Computed values

Compound & Space group & Theory & Result \\
\hline
Rb3K2TlI6 & C2/m & r2SCAN+rVV10 & energy above hull 6 meV/atom; cohesive energy 2.82 eV/atom; density 3.95 g/cm³; formation energy with spin-orbit coupling -1.508 eV/atom \\
Bi$_{2}$MnTe$_{4}$ & R$\bar{3}$m, #166 & r2SCAN+rVV10, Reuss's bound, as under hydrostatic pressure & bulk modulus 31 GPa \\